DFT results

Hf6CrIn2 (P-62m) by r2SCAN meta-GGA -> magnetic moment 0.00 μB per formula unit
Ba$_2$Cu$_2$CoO$_2$Se$_2$ (I4/mmm) by r²SCAN+SOC (remark: another spin order may be lower) -> total magnetic moment 2.15 μB per formula unit
Y$_5$Se$_2$ (C2/c) by DFT-LDA -> total spin moment 0.00 μB/formula unit
yttrium orthoferrite (R$\bar{3}$c) by AM05 (remark: other calculations of this phase find no net moment) -> magnetic moment 2.76 μB per formula unit
Fe5Ge3 (Im-3m) by DFT (PBEsol) (remark: another spin order may be lower) -> magnetic moment 3.94 μB/formula unit
Na$_3$Ce$_2$Th (P$\bar{3}$m1) by r2SCAN meta-GGA (remark: the magnetic order is undecided) -> magnetic moment 2.79 μB per formula unit
V12FePt3 (Pmmm) by r2SCAN meta-GGA -> magnetic moment per formula unit 0.00 μB
UBr2Cl (Cmcm) by r²SCAN+rVV10 -> magnetic moment 3.0 μB per formula unit
RhIrPt (P4mm) by r2SCAN meta-GGA -> net moment 0.00 μB per formula unit
K$_2$SnTe$_3$ (Cmce) by HSE06 hybrid DFT -> total magnetic moment 0.00 μB/formula unit
CsCr2OsO6 (Cmcm) by r²SCAN+U (remark: the magnetic order is undecided) -> total spin moment 0.00 μB/formula unit
Mg$_5$Pd (P4/mmm) by r2SCAN meta-GGA -> total magnetic moment 0.00 μB per formula unit
Sr$_2$ScO$_3$ (Immm) by r2SCAN meta-GGA -> magnetic moment 0.00 μB/formula unit
IST (Immm) by r2SCAN meta-GGA -> total spin moment 0.00 μB/formula unit
TiO2 (P42/nmc) by r2SCAN meta-GGA -> magnetic moment per formula unit 0.00 μB
Rb$_4$ZnO$_3$ (C2/c) by DFT (PBE) -> total magnetic moment 0.00 μB/formula unit
rutile molybdenum dioxide (P4$_2$/mnm) by DFT-LDA -> total magnetic moment per formula unit 1.44 μB
La$_2$NiGa$_{10}$ (I4/mmm) by DFT (PBE) -> net magnetic moment per formula unit 0.00 μB
YCoAsH (P4/nmm) by r2SCAN meta-GGA -> total magnetic moment 0.8 μB/formula unit
Co2NiZnN (P4/mmm) by r2SCAN meta-GGA -> net moment 3.07 μB/formula unit
Co$_2$Pd$_4$Ni$_5$ (C2/m) by DFT (PBEsol) -> net moment 8.30 μB/formula unit
VB2F8 (C2/m) by rev-vdW-DF2 -> net moment per formula unit 3.00 μB
Ir$_2$Ga$_2$Al (Immm) by r2SCAN meta-GGA -> total spin moment per formula unit 0.00 μB
Al2S3 (Cc) by HSE06+D3 -> total magnetic moment 0.00 μB/formula unit
W$_2$Mo$_2$Mn (P4/nmm) by r2SCAN meta-GGA -> total magnetic moment per formula unit 0.00 μB
La$_8$CoIn$_2$ (C2/m) by r2SCAN meta-GGA -> magnetic moment per formula unit 0.00 μB
CaZnIn (P$\bar{6}$2m) by r2SCAN meta-GGA -> net moment per formula unit 0.00 μB
Rb$_2$LaS$_2$ (R$\bar{3}$m) by r²SCAN+rVV10 -> magnetic moment 0.00 μB per formula unit
EuY$_3$V$_4$O$_{16}$ (C222) by r2SCAN meta-GGA -> magnetic moment per formula unit 6.0 μB
Cd3MnTe4 (Pmn21) by r²SCAN+rVV10 -> total spin moment 0.00 μB/formula unit
ZnNiF6 (R-3) by r²SCAN+rVV10 -> total magnetic moment per formula unit 0.00 μB
ScMnRh$_2$ (P4/mmm) by HSE06 hybrid DFT -> total spin moment 4.73 μB/formula unit